Computed values

According to SevenNet-0 (machine-learned potential), MgCu2S2Se (space group P3m1) has a unit cell volume (6 atoms) of 122.8 Å³.
At the HSE06+D3 level, HI₃O₉Sr (space group P2₁/c) shows a unit cell volume of 805.8 Å³, a number of formula units Z of 4 and a volume per atom of 14.39 Å³.
According to PET-OMat-S (machine-learned potential), Cr₂CuPt (space group P4/mmm) has a unit cell volume of 50.62 Å³ and a number of formula units Z of 1.
At the EAM (force field) level, TaW₆ (space group R3̄) shows a unit cell volume (hexagonal axes, 21 atoms) of 338.0 Å³.